Calculated properties

formula & symmetry & method & remark & result \\
\hline
RbLaZr2O6 & Amm2 & PET-MAD-S 1.6 (machine-learned potential) & - & unit cell volume (Z = 2) 287.3 Å³ \\
RbO3 & P21 & MACE-MPA-0 (machine-learned potential) & doubtful: it relaxed to a cell whose proportions differ from the given one's by over 8% & unit cell volume 156.1 Å³; number of atoms in the cell 8 \\